DFT results

We ran DFT-r2SCAN on SnGeF6 (C2/c) and found that its distance to the next valence band is 0.00 eV.
We ran r²SCAN+rVV10 on BaSrMgSbAs (Cmc21) and found that its nearest neighbours (Mg–As) is 2.82 Å, its nearest neighbours (Mg–Sb) is 2.83 Å, its nearest neighbours (Sr–Sb) is 3.24 Å and its nearest neighbours (Ba–As) is 3.30 Å.
When Ba2Mn2OSe2F2 (I4/mmm) is calculated with DFT-r2SCAN, the elastic constant (C11) is 118 GPa, the elastic constant (C12) is 61.6 GPa, the elastic constant (C13) is 44.6 GPa, the elastic constant (C33) is 73.6 GPa, the elastic constant (C44) is 37.7 GPa and the elastic constant (C66) is 45.1 GPa.
When BaCu2In5 intermetallic (Immm) is calculated with DFT-r2SCAN (remark: metallic, and in good metals electrons carry most of the heat), the bulk over shear modulus is 1.76, the longitudinal sound speed is 3.62 km/s, the transverse sound speed is 2.06 km/s, the mean sound speed is 2.29 km/s, the Debye temperature is 237 K and the minimum lattice thermal conductivity is 0.52 W/(m K).
We ran r²SCAN+D3(BJ) on Zr3Ti2S7Se3 (P3m1) (remark: doubtful: the gap is so narrow that the bands may be crossed or inverted) and found that its calculated smallest direct gap is 0.079 eV.
When Li_{i} in tungstenite (WS2) (P63/mmc) (growth conditions giving the lowest defect formation energy) is calculated with r²SCAN+rVV10 with HSE06 band edges, the formation energy with Fermi level at valence band top (charge +1) is -0.09 eV and the formation energy with Fermi level at valence band top (charge 0) is 1.41 eV.
We ran r²SCAN+U on melilite-type Ba2FeGe2O7 and found that its electron density of states mass is 0.45 m_e, its effective density of conduction states at 300 K is 7.6e+18 per cm³, its distance to the next conduction band of its spin is 1.28 eV, its hole density of states mass is 25 m_e, its effective density of valence states at 300 K is 3.1e+21 per cm³ and its distance to the next valence band of its spin is 1.49 eV.
We ran DFT-r2SCAN on radium actinium iron oxide (RaAcFe2O5) (P4/mmm) and found that its bulk modulus is 137 GPa.